InAlSb2 [P3m1] | DFT-PBEsol | cell volume 127.4 Å³ | number of formula units Z 1
TiPdZn₂ [No. 216] | DFT (LDA) | unit cell volume (Z = 4) 220.4 Å³
CoNiAl3 [P-4c2] | DFT-r2SCAN | volume of the unit cell (20 atoms) 261.4 Å³
Na₂TeO₃ [No. 14] | DFT-r2SCAN | volume of the conventional unit cell (24 atoms) 345.4 Å³ | volume per atom 14.39 Å³
TaMo [No. 65] | PET-OMat-S (machine-learned potential) | volume of the conventional unit cell (Z = 6) 203.5 Å³
BiHgSn₂F₄ [No. 2] | DFT-r2SCAN | unit cell volume (Z = 2) 352.3 Å³
NbMo3 [Immm] | DFT-PBEsol | volume of the unit cell (8 atoms) 126.4 Å³ | volume per atom 15.80 Å³
Ca₃GeBr₂ [No. 12] | DFT-HSE06 | unit cell volume 723.1 Å³ | number of formula units Z 4 | volume per atom 30.13 Å³
Pd₆CuSb₂ [No. 12] | DFT-r2SCAN | unit cell volume 285.7 Å³ | number of formula units Z 2 | volume per atom 15.87 Å³
In₃AlPSb₃ [No. 160] | DFT-HSE06 | volume of the conventional unit cell (hexagonal axes) 746.6 Å³ | number of formula units Z 3
Zr2PbC [P63/mmc] | r2SCAN+rVV10 | unit-cell volume (8 atoms) 147.9 Å³
Na₃LiEu₂Si₈ [No. 46] | PBE+U | cell volume V (56 atoms) 1315 Å³
Ag₁₆Cd₇RuSi₈Te₈Se₂₄ [No. 8] | r2SCAN+rVV10 | cell volume 3369 Å³ | number of atoms in the cell 128 | volume per atom 26.32 Å³
Sc₂Pd₁₂Ge₇ [No. 174] | DFT-r2SCAN | cell volume V 335.2 Å³ | number of formula units Z 1
Pb2OSe [Pnma] | DFT-r2SCAN | volume of the conventional unit cell (Z = 4) 399.7 Å³
La₄RhLi₃ [No. 25] | DFT-r2SCAN | conventional cell volume (Z = 1) 232.0 Å³ | volume per atom 29.00 Å³
Ce₃Co₁₁B₄ [No. 191] | DFT-r2SCAN | unit cell volume (Z = 1) 214.6 Å³
Sr₃Al₂SnO₉ [No. 164] | DFT-r2SCAN | unit cell volume 176.7 Å³ | number of atoms in the cell 15 | volume per atom 11.78 Å³
BaGaPO [No. 156] | PET-MAD-S 1.6 (machine-learned potential) | conventional cell volume (Z = 1) 86.15 Å³
Ir₃Cu [No. 139] | DFT-r2SCAN | unit cell volume 109.7 Å³ | number of formula units Z 2
NaLaZr₂N₄ [No. 166] | DFT-HSE06 | cell volume (hexagonal axes, Z = 3) 337.9 Å³ | volume per atom 14.08 Å³
Ge₂SbGaTe₅ [No. 156] | rev-vdW-DF2 | cell volume V 255.5 Å³ | number of atoms in the cell 9
Cs2PdF3Cl [Amm2] | DFT-r2SCAN | cell volume V 366.4 Å³ | number of atoms in the cell 14
KCr₄Ni₃O₁₂ [No. 204] | PBE+U | unit cell volume (40 atoms) 404.8 Å³